r²SCAN gives orthorhombic YCo5P2 (space group Immm) a field gradient Vzz (Y) of 3.91 ×10²¹ V/m², a field gradient's asymmetry (Y) of 0.60, a field gradient Vzz (P) of 3.12 ×10²¹ V/m² and a field gradient's asymmetry (P) of 0.31.
HSE predicts that P_Si–F_O in orthorhombic Si2N2O (space group Cmc21) (remark: some electrons of F_O–P_Si(-4) may be the host's own; F_O–P_Si(-4) may not be converged) has a metastable transition level above valence band (-3/-4) of 5.47 eV and a metastable transition level below conduction band (-3/-4) of 1.13 eV.
r²SCAN predicts that Pt7GaGe2Bi2 (space group I4/mmm) has a states at the Fermi level of 0.50 per eV per atom.
GGA-PBEsol predicts that rhombohedral CrWN2 (space group R3m) (up-up-down spin configuration) has a density of states within about 0.4 eV of the Fermi level of 0.507 states/eV per atom, a spin polarisation near the Fermi level of -12.41 % and a largest spin moment on one atom of 2.393 μB.